Simulation summary

orthorhombic MoO(OH) [Pmn21, No. 31], temperature: 300; Boltzmann equation in r2SCAN+U; r2SCAN+U BTE mode-averaged phonon linewidth normalized by frequency at 300 K 0.54 %; proportion of κ_lat due to intermode phonon tunnelling at 300 K (Boltzmann transport, r²SCAN+U) 0.27 %
NiSiO3 [R-3], temperature: 300; Boltzmann equation in r2SCAN+U; r2SCAN+U BTE mode-averaged phonon linewidth normalized by frequency at 300 K 0.90 %; proportion of κ_lat due to intermode phonon tunnelling at 300 K (Boltzmann transport, r²SCAN+U) 2.00 %